DFT results

According to r²SCAN, ScZrRuIn (space group P4mm) (remark: metallic, and in good metals electrons carry most of the heat) has a ratio of bulk modulus to shear modulus of 1.84, a longitudinal speed of sound of 5.16 km/s, a transverse sound velocity of 2.90 km/s, an average sound speed v_avg of 3.23 km/s, a θ_Debye of 357 K and a minimum phonon thermal conductivity of 0.84 W m⁻¹ K⁻¹. At the rVV10 level, InSiS3 (space group P-31m, No. 162) (under biaxial strain of +0.5% in the (0001) plane) shows a wavenumber of the lowest-lying optical phonon at the Brillouin zone centre (negative if imaginary) of 44.89 cm^-1. According to GGA-PBEsol, CuYTe2 (space group I-42d) has a conduction-band effective mass of 1.01 m₀. At the r²SCAN level, W4CuAgGa2 (space group Pm, No. 6) (under biaxial strain of +3% in the (001) plane) shows a maximum distance from Ga to its first-shell neighbors of 3.276 Å and a (001) out-of-plane strain of -2.994 %.